Computed values

When amorphous Te-Ge-Si (21 at.% Ge and 15 at.% Si, balance Te) is calculated with HSE (remark: a learned potential made the glass), the calculated band gap excluding tail states is 1.435 eV.
When amorphous Te-As-Sb (23 at.% As and 6 at.% Sb, balance Te) is calculated with HSE (remark: a learned potential made the glass), the calculated band gap excluding tail states is 1.228 eV.
When amorphous Se-Te-Ge-Si-Ga (19.1 at.% Te, 19 at.% Ge, 9 at.% Si and 6 at.% Ga, balance Se) is calculated with HSE (remark: a learned potential made the glass), the calculated band gap excluding tail states is 1.920 eV.